DFT results

Compound	Space group	Functional	Unit cell volume (12 atoms) [Å³]	Volume per atom [Å³]
MnFeSn4	I422, tetragonal	r2SCAN meta-GGA	240.0	20.00